Simulation summary

When a self-trapped electron in Sc2Te3 (Fddd) is calculated with r2SCAN+rVV10 (remark: no self-trapped carrier was found), the trapping energy is 0.00 eV.
When a self-localized electron in monoclinic TiGe2O6 (C2/c) is calculated with DFT-r2SCAN, the trapping energy is 0.65 eV, the E_c − E_t is 1.61 eV, the distortion energy E_dist is 0.96 eV and the hopping barrier is 0.21 eV.
When a small hole polaron in orthorhombic LaGaOS2 (Pbcm) is calculated with DFT-r2SCAN, the trapping energy is 0.31 eV, the level energy relative to the VBM (E − E_VBM) is 1.22 eV and the distortion energy E_dist is 0.91 eV.
We ran r2SCAN+rVV10 on a small hole polaron in orthorhombic Cd2ZnSe2S (Cmc21) (remark: no self-trapped carrier was found) and found that its trapping energy is 0.00 eV.
We ran r2SCAN+rVV10 on a self-localized electron in triclinic ZnIn2Se2S2 (P1) (remark: no self-trapped carrier was found) and found that its trapping energy is 0.00 eV.
When a self-trapped hole in BaAgSF (P4/nmm) is calculated with DFT-r2SCAN (remark: no self-trapped carrier was found), the trapping energy is 0.00 eV.
When a self-localized electron in scheelite-type KTcO4 is calculated with DFT-r2SCAN, the trapping energy is 0.62 eV, the E_c − E_t is 1.52 eV, the distortion energy E_dist is 0.90 eV and the hopping barrier is 0.24 eV.
We ran r2SCAN+rVV10 on a self-localized electron in monoclinic C6H7NO2S (Pc) and found that its trapping energy is 0.43 eV, its E_c − E_t is 1.06 eV, its distortion energy E_dist is 0.63 eV and its hopping barrier is 0.13 eV.